compound; symmetry; method; remark; result
Li₇B₈C₈; P-3m1, No. 164; DFT-r2SCAN; -; unit cell volume (Z = 1) 181.9 Å³
Y₅CuTe₄; I4/m, No. 87; DFT-HSE06; -; "conventional cell volume 563.0 Å³; number of formula units Z 2"
AlPS₄; P222, No. 16; r2SCAN+rVV10; -; "cell volume V 302.6 Å³; number of atoms in the cell 12; volume per atom 25.22 Å³"
GeSi5C6; P-4m2; DFT-r2SCAN; -; volume of the conventional unit cell (Z = 1) 127.0 Å³
Ti3VC2P2; P3m1; PET-OMAD-S (machine-learned potential); -; "unit cell volume 94.46 Å³; number of formula units Z 1"
HfTa₅C₆; P-3m1, No. 164; DFT-PBEsol; -; "cell volume 133.5 Å³; number of formula units Z 1"
K₂NaAgAl₄S₈; P2₁/c, No. 14; r2SCAN+rVV10; -; unit cell volume (64 atoms) 1443 Å³
Tl₂MnSnCl₆; R-3, No. 148; MACE-MPA-0 (machine-learned potential); not the ground state; "volume of the unit cell (hexagonal axes, 30 atoms) 879.4 Å³; volume per atom 29.31 Å³"
chalcopyrite MgSnAs₂; I-42d, No. 122; rev-vdW-DF2; -; "cell volume 449.0 Å³; number of formula units Z 4"
Ge2BiInTe5; R3m; rev-vdW-DF2; -; conventional cell volume (hexagonal axes, 27 atoms) 828.9 Å³
LiBa2AgH6; P4/mmm; DFT-HSE06; -; "cell volume V 134.5 Å³; number of atoms in the cell 10; volume per atom 13.45 Å³"
W₃Nb; Cmcm, No. 63; PET-OMat-S (machine-learned potential); -; "unit cell volume (Z = 4) 265.9 Å³; volume per atom 16.62 Å³"
CrOCl; Pmmn, No. 59; BEEF-vdW; -; volume of the conventional unit cell (6 atoms) 103.0 Å³
HoRuB₂; Pnma, No. 62; DFT-r2SCAN; -; unit cell volume (16 atoms) 195.7 Å³
MgVFe₄; F-43m, No. 216; PET-OMat-S (machine-learned potential); -; "unit cell volume (24 atoms) 304.7 Å³; volume per atom 12.70 Å³"
Zn₂HfGeO₆; R3, No. 146; DFT-PBE; -; unit cell volume (hexagonal axes, 30 atoms) 325.9 Å³
Tl4Pb3Te2Se3; R-3m; r2SCAN+rVV10; -; "unit cell volume (hexagonal axes) 1170 Å³; number of atoms in the cell 36; volume per atom 32.49 Å³"
Hf₃V₃GeSi₂; P-62m, No. 189; DFT (LDA); -; "unit cell volume (Z = 1) 139.0 Å³; volume per atom 15.45 Å³"
BeZn₃S₄; P-43m, No. 215; DFT-r2SCAN; -; unit-cell volume (8 atoms) 145.5 Å³
Fe₂Pt₆Ni; Fmmm, No. 69; MACE-MPA-0 (machine-learned potential); -; unit cell volume (Z = 4) 522.0 Å³
Sc₂InAlGaN₅; Imm2, No. 44; DFT-PBEsol; -; "unit cell volume 211.8 Å³; number of formula units Z 2; volume per atom 10.59 Å³"
SbGaAs₂; R3m, No. 160; SevenNet-0+D3(BJ) (machine-learned potential); -; "volume of the unit cell (hexagonal axes, 12 atoms) 328.4 Å³; volume per atom 27.37 Å³"
SrCaO₄; C2, No. 5; MACE-MPA-0 (machine-learned potential); -; "volume of the conventional unit cell 172.2 Å³; number of formula units Z 2"
BaSn3O4; P-62c; DFT-HSE06; -; unit cell volume (Z = 2) 312.6 Å³
Sr6AsP2At3; C2/c; DFT-r2SCAN; -; conventional cell volume (Z = 4) 1754 Å³
RhO(OH); Pmn2₁, No. 31; DFT-r2SCAN; -; "unit cell volume 66.08 Å³; number of formula units Z 2"
ScAsO₄; P2₁/c, No. 14; SevenNet-l3i5 (machine-learned potential); -; volume of the unit cell (12 atoms) 129.0 Å³
Ti3AlC; Pm-3m; DFT-r2SCAN; -; "unit cell volume 72.35 Å³; number of formula units Z 1"
Ca₂PtAlO₆; P2₁/c, No. 14; DFT-r2SCAN; -; volume of the conventional unit cell (Z = 2) 216.0 Å³
K₂PtP₂; Cmcm, No. 63; DFT-r2SCAN; -; volume of the unit cell (Z = 4) 557.8 Å³
YAgIn₅; P4/mmm, No. 123; DFT-r2SCAN; -; "cell volume V (7 atoms) 172.2 Å³; volume per atom 24.60 Å³"
Sb2STe2; C2/m; PBE+D3(BJ); -; volume of the conventional unit cell (20 atoms) 585.9 Å³